Simulation summary

| Compound | Symmetry | Functional | Energy at which direct absorption first reaches 1 per micrometre [eV] | Calculated excess of the optical onset over the energy gap [eV] | Energy at which direct absorption first reaches 10 per micrometre [eV] | Absorption coefficient at 589 nm from direct transitions [per μm] | Ideal solar cell efficiency η (thickness L = 0.5 μm, direct absorption) [%] |
|---|---|---|---|---|---|---|---|
| zinc aluminum selenide | #111 | r2SCAN shifted to the HSE06 gap | 3.14 | 0.08 | 4.01 | 0.00 | 3.0 |
| BiTa3(PO4)6 | R3 | r2SCAN shifted to the HSE06 gap | 4.61 | 0.04 | 5.26 | 0.00 | 0.0 |
| LaAmZr<sub>2</sub>O<sub>7</sub> | #74 | r2SCAN shifted to the HSE06 gap | 3.34 | 0.11 | 3.79 | 0.00 | 1.6 |
| Na<sub>2</sub>(NH<sub>3</sub>)<sub>8</sub>P<sub>3</sub>H<sub>3</sub> | #11 | r2SCAN+rVV10 shifted to the HSE06 gap | 3.42 | 0.06 | 3.74 | 0.00 | 1.6 |